Calculated properties

CoFeCaP₂ in I4̄m2, tetragonal
functional: r2SCAN meta-GGA
energy above hull (E_hull): 13 meV/atom
atomisation energy per atom: 4.44 eV/atom
N(EF): 0.41 per eV per atom
bare electronic specific heat coefficient γ: 4.80 mJ/(mol K²)
density: 4.86 g cm⁻³

WV in Fd3̄m, cubic
functional: PET-OMAD-S (machine-learned potential)
wavenumber of the lowest-lying optical phonon at the Brillouin zone centre (negative if imaginary): 181.9 cm⁻¹
average linear thermal expansion coefficient at 300 K: 5.815 ppm/K
macroscopic Grüneisen parameter at 300 K: 1.507
isobaric heat capacity at 300 K: 46.64 J/(mol K)
S_298.15: 59.38 J/(mol K)

Sc3Zr2Co2 in C2/m
functional: r2SCAN meta-GGA
energy above hull (E_hull): 61 meV/atom
atomisation energy per atom: 4.84 eV/atom
N(EF): 0.78 per eV per atom
bare electronic specific heat coefficient γ: 12.88 mJ/(mol K²)
density: 5.27 g cm⁻³

sodium hexafluorotitanate (Na₂TiF₆) in P321, trigonal
functional: r2SCAN meta-GGA
vibrational entropy at 50 K: 22.5 J/(mol K)
vibrational entropy at 100 K: 70.2 J/(mol K)
vibrational entropy at 200 K: 160.2 J/(mol K)
vibrational entropy at 298 K: 230.4 J/(mol K)
vibrational entropy at 600 K: 372.6 J/(mol K)
vibrational entropy at 1000 K: 484.2 J/(mol K)